DFT results

We ran r2SCAN+rVV10 on Ni3Bi2Te2 (C2/m) and found that its electrons per atom (filled shells, Ni 3d) is 8.9, its band centre from the Fermi level (filled shells, Ni 3d) is -2.04 eV, its electrons per atom (filled shells, Bi 6s) is 1.9, its band centre from the Fermi level (filled shells, Bi 6s) is -11.08 eV, its electrons per atom (filled shells, Bi 6p) is 3.1 and its band centre from the Fermi level (filled shells, Bi 6p) is -3.49 eV. We ran r2SCAN on Lu5Co4Si14 (P21/c) and found that its electrons per atom (filled shells, Si 3p) is 2.8 and its band centre from the Fermi level (filled shells, Si 3p) is -3.99 eV. We ran r2SCAN+rVV10 on yellow-phase caesium tin iodide (Pnma) and found that its electrons per atom (filled shells, Cs 5p) is 6.0, its band centre from the valence band top (filled shells, Cs 5p) is -7.98 eV, its electrons per atom (filled shells, Sn 5s) is 2.0, its band centre from the valence band top (filled shells, Sn 5s) is -5.37 eV, its electrons per atom (filled shells, Sn 5p) is 1.7 and its electrons per atom (filled shells, I 5p) is 5.4. When TlRu2O8 (C2/m) is calculated with r2SCAN, the electrons per atom (filled shells, Tl 6s) is 1.8, the band centre from the Fermi level (filled shells, Tl 6s) is -3.80 eV, the electrons per atom (filled shells, Tl 6p) is 0.4, the band centre from the Fermi level (filled shells, Tl 6p) is -5.55 eV, the electrons per atom (filled shells, Ru 4d) is 5.1 and the band centre from the Fermi level (filled shells, Ru 4d) is -7.32 eV. We ran r2SCAN on NaTlCaO3 (P21/m) and found that its electrons per atom (filled shells, Tl 6s) is 0.9, its band centre from the valence band top (filled shells, Tl 6s) is -5.08 eV, its electrons per atom (filled shells, Tl 6p) is 0.8, its band centre from the valence band top (filled shells, Tl 6p) is -2.52 eV, its electrons per atom (filled shells, O 2p) is 5.1 and its band centre from the valence band top (filled shells, O 2p) is -1.41 eV. We ran r2SCAN on SrCoZn (Imma) and found that its electrons per atom (filled shells, Co 3d) is 7.9, its band centre from the Fermi level (filled shells, Co 3d) is -1.84 eV, its electrons per atom (filled shells, Zn 3d) is 10 and its band centre from the Fermi level (filled shells, Zn 3d) is -7.29 eV. When Mg2Al2Se5 (P-3m1) is calculated with r2SCAN+rVV10, the electrons per atom (filled shells, Al 3p) is 1.6, the electrons per atom (filled shells, Se 4p) is 4.9 and the band centre from the valence band top (filled shells, Se 4p) is -2.64 eV. We ran r2SCAN on Ta4ZnSiC2 (P-6m2) and found that its electrons per atom (filled shells, C 2p) is 3.3 and its band centre from the Fermi level (filled shells, C 2p) is -5.13 eV. When SrNiUSe3 (Cmcm) is calculated with r2SCAN, the electrons per atom (filled shells, Ni 3d) is 8.9, the band centre from the valence band top (filled shells, Ni 3d) is -1.32 eV, the electrons per atom (filled shells, U 6d) is 2.5, the electrons per atom (filled shells, U 5f) is 3.0, the band centre from the valence band top (filled shells, U 5f) is -0.82 eV and the electrons per atom (filled shells, Se 4p) is 4.7. We ran r2SCAN on ZrWMoO8 (R3) and found that its electrons per atom (filled shells, Zr 4d) is 1.6, its band centre from the valence band top (filled shells, Zr 4d) is -3.24 eV, its electrons per atom (filled shells, W 5d) is 3.1, its band centre from the valence band top (filled shells, W 5d) is -3.77 eV, its electrons per atom (filled shells, Mo 4d) is 3.3 and its band centre from the valence band top (filled shells, Mo 4d) is -3.87 eV. We ran r2SCAN+U on Sr3Co2O4Cl2 (I4/mmm) and found that its electrons per atom (filled shells, Co 3d) is 7.2, its band centre from the valence band top (filled shells, Co 3d) is -3.36 eV, its electrons per atom (filled shells, O 2p) is 5.3, its band centre from the valence band top (filled shells, O 2p) is -2.66 eV, its electrons per atom (filled shells, Cl 3p) is 5.7 and its band centre from the valence band top (filled shells, Cl 3p) is -3.78 eV. We ran r2SCAN on SrAsP2 (C2/m) and found that its electrons per atom (filled shells, As 4s) is 1.7, its band centre from the Fermi level (filled shells, As 4s) is -11.83 eV, its electrons per atom (filled shells, As 4p) is 3.3, its band centre from the Fermi level (filled shells, As 4p) is -4.62 eV, its electrons per atom (filled shells, P 3p) is 3.9 and its band centre from the Fermi level (filled shells, P 3p) is -3.62 eV. When Na2Ca3I8 (C2/m) is calculated with r2SCAN+rVV10, the electrons per atom (filled shells, I 5p) is 5.7 and the band centre from the valence band top (filled shells, I 5p) is -1.17 eV. We ran r2SCAN on In2Ga4Bi (P2/m) and found that its electrons per atom (filled shells, Ga 4p) is 1.8, its band centre from the Fermi level (filled shells, Ga 4p) is -4.06 eV, its electrons per atom (filled shells, Bi 6s) is 1.8, its band centre from the Fermi level (filled shells, Bi 6s) is -10.75 eV, its electrons per atom (filled shells, Bi 6p) is 3.0 and its band centre from the Fermi level (filled shells, Bi 6p) is -2.85 eV. We ran r2SCAN on La2Pt2Cu (C2/m) and found that its electrons per atom (filled shells, Cu 3d) is 9.7 and its band centre from the Fermi level (filled shells, Cu 3d) is -3.05 eV. We ran r2SCAN on Ca2Pd4Ga3Sn (P-4m2) and found that its electrons per atom (filled shells, Sn 5s) is 1.4, its band centre from the Fermi level (filled shells, Sn 5s) is -7.73 eV, its electrons per atom (filled shells, Sn 5p) is 2.9 and its band centre from the Fermi level (filled shells, Sn 5p) is -3.20 eV. When ScMg2In4 (Cmmm) is calculated with r2SCAN, the electrons per atom (filled shells, Sc 3d) is 2.0, the band centre from the Fermi level (filled shells, Sc 3d) is -1.45 eV, the electrons per atom (filled shells, In 5s) is 1.3, the band centre from the Fermi level (filled shells, In 5s) is -5.51 eV, the electrons per atom (filled shells, In 5p) is 2.5 and the band centre from the Fermi level (filled shells, In 5p) is -2.66 eV. We ran r2SCAN+rVV10 on SrGa2Bi (P21/m) and found that its electrons per atom (filled shells, Ga 4s) is 1.2, its band centre from the Fermi level (filled shells, Ga 4s) is -6.23 eV, its electrons per atom (filled shells, Ga 4p) is 2.2, its electrons per atom (filled shells, Bi 6s) is 1.8, its band centre from the Fermi level (filled shells, Bi 6s) is -10.53 eV and its electrons per atom (filled shells, Bi 6p) is 3.8. When C13H11N3O2 (Cc) is calculated with r2SCAN+rVV10, the electrons per atom (filled shells, C 2p) is 2.8, the band centre from the valence band top (filled shells, C 2p) is -5.23 eV, the electrons per atom (filled shells, H 1s) is 0.7, the band centre from the valence band top (filled shells, H 1s) is -6.41 eV, the electrons per atom (filled shells, O 2p) is 4.4 and the band centre from the valence band top (filled shells, O 2p) is -4.15 eV. We ran r2SCAN on Ca2MgNiGa6 (P-3m1) and found that its electrons per atom (filled shells, Ni 3d) is 8.9, its band centre from the Fermi level (filled shells, Ni 3d) is -2.28 eV, its electrons per atom (filled shells, Ga 4s) is 1.3, its band centre from the Fermi level (filled shells, Ga 4s) is -6.21 eV, its electrons per atom (filled shells, Ga 4p) is 2.5 and its band centre from the Fermi level (filled shells, Ga 4p) is -2.91 eV. When LaGeS3 (P21/c) is calculated with r2SCAN, the electrons per atom (filled shells, S 3p) is 4.6 and the band centre from the valence band top (filled shells, S 3p) is -2.33 eV. We ran r2SCAN on RhTi2Se4 (C2/m) and found that its electrons per atom (filled shells, Rh 4d) is 8.2, its band centre from the Fermi level (filled shells, Rh 4d) is -2.66 eV, its electrons per atom (filled shells, Ti 3d) is 2.8, its band centre from the Fermi level (filled shells, Ti 3d) is -2.69 eV, its electrons per atom (filled shells, Se 4p) is 4.5 and its band centre from the Fermi level (filled shells, Se 4p) is -4.15 eV. We ran r2SCAN+rVV10 on EuYAuTe3 (Cmcm) and found that its electrons per atom (filled shells, Te 5s) is 1.7, its band centre from the valence band top (filled shells, Te 5s) is -11.90 eV, its electrons per atom (filled shells, Te 5p) is 4.5 and its band centre from the valence band top (filled shells, Te 5p) is -3.34 eV. We ran r2SCAN+U+rVV10 on MnGa2I2Cl6 (C2/m) and found that its electrons per atom (filled shells, Mn 3d) is 5.2, its band centre from the valence band top (filled shells, Mn 3d) is -3.34 eV, its electrons per atom (filled shells, Ga 4s) is 0.9, its band centre from the valence band top (filled shells, Ga 4s) is -8.02 eV, its electrons per atom (filled shells, Ga 4p) is 1.6 and its electrons per atom (filled shells, I 5p) is 5.2.